Calculated properties

optPBE-vdW predicts that cubic Ti6NiAl (No. 200) (biaxially strained by +1% in the (001) plane) has a mean atomic volume of 16 Å³ per atom.